DFT results

compound, symmetry, case, theory, result
W3C, Pnma, on the lattice of Cr3C, PET-OMat-S (machine-learned potential), "isotropic shear modulus μ (Hill approximation) 319.1 GPa; isotropic Young's modulus in the Voigt–Reuss–Hill (VRH) scheme 865.3 GPa; Poisson's ratio (Voigt–Reuss–Hill average) 0.356; speed of sound (longitudinal, polycrystalline) 7.690 km/s; polycrystalline transverse sound velocity 3.639 km/s; θ_D from elastic constants 571.5 K"
Sn3CuNi2, R-3c, -, SevenNet-l3i5 (machine-learned potential), isotropic shear modulus μ (Hill approximation) 19.79 GPa; isotropic Young's modulus in the Voigt–Reuss–Hill (VRH) scheme 55.60 GPa; second-order elastic constant C11 116.8 GPa; second-order elastic constant C12 105.0 GPa; second-order elastic constant C13 75.24 GPa; second-order elastic constant C33 133.9 GPa